Simulation summary

optB86b-vdW predicts that CuBi (space group P-3) has a total magnetic moment of 0.00 μB per formula unit.
vdW-DF-cx predicts that Tl2SnO3 (space group C2/m) has a net magnetic moment of 0.00 μB per formula unit.
GGA-PBEsol predicts that inverse perovskite Ti3InN has a magnetic moment of 0.00 μB/formula unit.
r²SCAN gives HfZr2N4 (space group C2/m) a magnetic moment per formula unit of 0.00 μB.
HSE predicts that BaPbCu2O4 (space group I4mm) has a total spin moment of 0.00 μB per formula unit.
r2SCAN+U predicts that Ca3Mo2Si4O14 (space group C2/c) has a magnetic moment per formula unit of 0.00 μB.
revTPSS gives MnFePdNi (space group P4mm) (remark: another spin order may be lower) a total magnetic moment of 7.66 μB per formula unit.
HSE06+D3(BJ) gives TiVNb2S8 (space group P-3m1) (remark: another spin order may be lower) a magnetic moment of 1.12 μB per formula unit.